Simulation summary

At the r²SCAN+U+rVV10 shifted to the HSE06 gap level, monoclinic NiCl₂·6H₂O [C2/m, No. 12] shows an onset of direct absorption at 1 per μm of 5.47 eV, a calculated onset above band gap of 0.06 eV, an onset of direct absorption at 10 per μm of 6.60 eV, a direct absorption at 589 nm of 0.00 per μm and an efficiency of an ideal solar cell 0.5 μm thick by direct absorption of 0.0 %. At the r²SCAN shifted to the HSE06 gap level, orthorhombic magnesium rhodium oxide MgRh₂O₄ [Pnma, No. 62] shows an onset of direct absorption at 1 per μm of 3.23 eV, a calculated onset above band gap of 0.22 eV, an onset of direct absorption at 10 per μm of 3.42 eV, a direct absorption at 589 nm of 0.00 per μm and an efficiency of an ideal solar cell 0.5 μm thick by direct absorption of 2.5 %. According to r²SCAN+rVV10 shifted to the HSE06 gap, triclinic C₇H₁₃N₃ [P1̄, No. 2] has an onset of direct absorption at 1 per μm of 5.42 eV, a calculated onset above band gap of 0.23 eV, an onset of direct absorption at 10 per μm of 5.75 eV, a direct absorption at 589 nm of 0.00 per μm and an efficiency of an ideal solar cell 0.5 μm thick by direct absorption of 0.0 %. At the r²SCAN+U shifted to the HSE06 gap level, triclinic C₂CoNa₂O₆ [P1̄, No. 2] shows an onset of direct absorption at 1 per μm of 4.99 eV, a calculated onset above band gap of 0.27 eV, an onset of direct absorption at 10 per μm of 6.60 eV, a direct absorption at 589 nm of 0.00 per μm and an efficiency of an ideal solar cell 0.5 μm thick by direct absorption of 0.0 %.